Crystal, Symmetry, Functional, Remark, Result
triclinic MnGeF6, "P-1, no. 2", r2SCAN, -, volume of the conventional unit cell (Z = 1) 101.9 Å³; volume per atom 12.73 Å³
rhombohedral Rb4HgAs2, "R-3m, no. 166", r2SCAN+rVV10, -, "volume of the conventional unit cell (hexagonal axes, 21 atoms) 872.3 Å³"
monoclinic Ti2Sn2S5Se3, "Pm, no. 6", r2SCAN+D3(BJ), -, volume of the conventional unit cell 269.7 Å³; number of formula units Z 1
trigonal Ge3S2Se, "P-3m1, no. 164", LDA, -, volume of the conventional unit cell (6 atoms) 116.6 Å³
inverse spinel ferrous orthotitanate, "Imma, no. 74", rVV10, -, volume of the conventional unit cell (28 atoms) 306.0 Å³
triclinic V3(P2O7)2, "P-1, no. 2", r2SCAN+U+rVV10, -, volume of the conventional unit cell 472.5 Å³; number of formula units Z 2
monoclinic MgSc2Se2Te2, "C2, no. 5", PET-MAD-S 1.6 (machine-learned potential), -, volume of the conventional unit cell 464.6 Å³; number of formula units Z 2
rhombohedral SnSbSe3, "R-3, no. 148", SevenNet-0+D3(BJ) (machine-learned potential), doubtful: it relaxed to a cell whose proportions differ from the given one's by over 8%, "volume of the conventional unit cell (hexagonal axes, 30 atoms) 795.0 Å³"
orthorhombic HfZrSe4, "Pmmn, no. 59", PBEsol, -, volume of the conventional unit cell 277.0 Å³; number of formula units Z 2
η-Nb3Fe3N, -, r2SCAN, -, volume of the conventional unit cell 1497 Å³; number of atoms in the cell 112; volume per atom 13.37 Å³
orthorhombic Rb2CuAuI2Br4, "Fmmm, no. 69", PBEsol, -, volume of the conventional unit cell 1306 Å³; number of formula units Z 4
monoclinic arsenic(III) selenide, "C2/m, no. 12", PET-OMat-S+D3(BJ) (machine-learned potential), -, volume of the conventional unit cell 464.4 Å³; number of atoms in the cell 20; volume per atom 23.22 Å³
cubic MgZrCo2, "Fm-3m, no. 225", LAK, -, volume of the conventional unit cell 239.8 Å³; number of formula units Z 4; volume per atom 14.99 Å³
orthorhombic GaAlB2Sb4, "Amm2, no. 38", r2SCAN, -, volume of the conventional unit cell 375.1 Å³; number of formula units Z 2
Fe7Pd, Im-3m, r2SCAN, -, volume of the conventional unit cell (16 atoms) 196.5 Å³; volume per atom 12.28 Å³
tetragonal MgCdGe2As4, "I-4, no. 82", r2SCAN, -, volume of the conventional unit cell (16 atoms) 399.0 Å³
η2-AlCu, -, EAM (force field), -, volume of the conventional unit cell (20 atoms) 268.8 Å³
monoclinic RbNaZn3O4, "Cm, no. 8", r2SCAN, -, volume of the conventional unit cell 246.4 Å³; number of atoms in the cell 18; volume per atom 13.69 Å³
monoclinic MgNb6O16, "Pm, no. 6", r2SCAN, -, volume of the conventional unit cell 271.6 Å³; number of atoms in the cell 23; volume per atom 11.81 Å³
tetragonal NbRuPtGa, "I-4m2, no. 119", r2SCAN, -, volume of the conventional unit cell (8 atoms) 120.7 Å³
CdPbGe2P4, I-4, HSE06, -, volume of the conventional unit cell 386.7 Å³; number of atoms in the cell 16
tetragonal WCu, "P4/mmm, no. 123", PET-OMAD-S (machine-learned potential), -, volume of the conventional unit cell 27.23 Å³; number of atoms in the cell 2; volume per atom 13.62 Å³
pyrite-type ruthenium ditelluride, -, PBE, -, volume of the conventional unit cell (Z = 4) 267.8 Å³
GaAlN2, R3m, revPBE+D3(BJ), -, volume of the conventional unit cell (hexagonal axes) 130.4 Å³; number of atoms in the cell 12